{"formula": "Fe2OF4", "sg": "I-42m", "xc": "r2SCAN+U", "maximum altermagnetic splitting ΔE_max [eV]": 0.21, "mean altermagnetic spin-splitting energy ⟨ΔE⟩ [eV]": 0.051, "E(lowest non-altermagnetic order) − E(lowest altermagnetic order) [meV per magnetic atom]": 39.3}
{"formula": "HfSnS2Se2", "sg": "P3m1", "case": "Te dopant on a Se site (next to 3 Sn), sublattice concentration 1/8", "xc": "r2SCAN+D3(BJ)", "cell length a [Å]": 3.734, "lattice parameter c [Å]": 12.37, "mean dopant-site bond length (CN = 3) [Å]": 2.849, "relative change in volume per atom [%]": 1.998}
{"formula": "Lu3FeO6", "sg": "Cm", "xc": "DFT (r2SCAN)", "net magnetic moment μ [Bohr magnetons per atom]": 0.00}
{"formula": "K3AsSeS3", "sg": "R3c", "xc": "DFT (r2SCAN)", "formation energy from the elements [eV/atom]": -1.02}